Within DFT (r2SCAN), Sc6Ir5Pd (Cmmm) is found to have a convex hull distance ΔE_hull of 4 meV/atom, an E_coh of 6.41 eV/atom, a N(E_F) of 0.33 per eV per atom, an unrenormalized Sommerfeld coefficient γ_0 of 9.2 mJ/(mol K²), a D_calc of 11.04 g/cm3 and a formation energy with SOC of -1.070 eV/atom. Within DFT (r2SCAN), Hf3ZrN2 (#12) is found to have a convex hull distance ΔE_hull of 9 meV/atom, an E_coh of 7.08 eV/atom, a N(E_F) of 0.73 per eV per atom, an unrenormalized Sommerfeld coefficient γ_0 of 10.38 mJ/(mol K²), a D_calc of 11.52 g/cm3 and a formation energy with SOC of -1.358 eV/atom. Within DFT (r2SCAN), YRh6Ge3Si (#187) is found to have a convex hull distance ΔE_hull of 0.0 meV/atom, an E_coh of 5.70 eV/atom, a N(E_F) of 0.35 per eV per atom, an unrenormalized Sommerfeld coefficient γ_0 of 9.1 mJ/(mol K²) and a D_calc of 9.53 g/cm3. Within DFT (r2SCAN), Mg3WPd12 (P4/mmm) is found to have a convex hull distance ΔE_hull of 15 meV/atom, an E_coh of 4.27 eV/atom, a N(E_F) of 0.67 per eV per atom, an unrenormalized Sommerfeld coefficient γ_0 of 25.3 mJ/(mol K²), a D_calc of 10.53 g/cm3 and a formation energy with SOC of -0.368 eV/atom. Ti4NbFe (#12) was studied in DFT (r2SCAN), where its convex hull distance ΔE_hull equals 81 meV/atom, its E_coh equals 4.97 eV/atom, its N(E_F) equals 0.96 per eV per atom, its unrenormalized Sommerfeld coefficient γ_0 equals 13.56 mJ/(mol K²) and its D_calc equals 5.94 g/cm3. La6CoIrPt2 (#146) was studied in DFT (r2SCAN), where its convex hull distance ΔE_hull equals 100 meV/atom, its E_coh equals 5.33 eV/atom, its N(E_F) equals 0.69 per eV per atom, its unrenormalized Sommerfeld coefficient γ_0 equals 16.3 mJ/(mol K²), its D_calc equals 8.03 g/cm3 and its formation energy with SOC equals -0.629 eV/atom. La3FeZn (#12) was studied in DFT (r2SCAN), where its convex hull distance ΔE_hull equals 126 meV/atom, its E_coh equals 3.61 eV/atom, its N(E_F) equals 0.92 per eV per atom, its unrenormalized Sommerfeld coefficient γ_0 equals 10.85 mJ/(mol K²) and its D_calc equals 6.30 g/cm3. Within DFT (r2SCAN), Sc6RuZn3 (#11) is found to have a convex hull distance ΔE_hull of 32 meV/atom, an E_coh of 3.86 eV/atom, a N(E_F) of 0.41 per eV per atom, an unrenormalized Sommerfeld coefficient γ_0 of 9.6 mJ/(mol K²) and a D_calc of 4.90 g/cm3. Hf2ZrNi2 (#127) was studied in DFT (r2SCAN), where its convex hull distance ΔE_hull equals 66 meV/atom, its E_coh equals 5.88 eV/atom, its N(E_F) equals 0.88 per eV per atom, its unrenormalized Sommerfeld coefficient γ_0 equals 10.40 mJ/(mol K²), its D_calc equals 10.83 g/cm3 and its formation energy with SOC equals -0.342 eV/atom. Within DFT (r2SCAN), TlMnVSe3 (#63) is found to have a convex hull distance ΔE_hull of 57 meV/atom, an E_coh of 3.73 eV/atom, a N(E_F) of 0.22 per eV per atom, an unrenormalized Sommerfeld coefficient γ_0 of 3.06 mJ/(mol K²), a D_calc of 6.45 g/cm3 and a formation energy with SOC of -0.778 eV/atom. Ir3CuZn4 (#139) was studied in DFT (r2SCAN), where its convex hull distance ΔE_hull equals 27 meV/atom, its E_coh equals 4.10 eV/atom, its N(E_F) equals 0.32 per eV per atom, its unrenormalized Sommerfeld coefficient γ_0 equals 5.92 mJ/(mol K²), its D_calc equals 14.06 g/cm3 and its formation energy with SOC equals -0.194 eV/atom. Rh2VGa (#59) was studied in DFT (r2SCAN), where its convex hull distance ΔE_hull equals 52 meV/atom, its E_coh equals 5.17 eV/atom, its N(E_F) equals 0.51 per eV per atom, its unrenormalized Sommerfeld coefficient γ_0 equals 4.80 mJ/(mol K²) and its D_calc equals 10.01 g/cm3.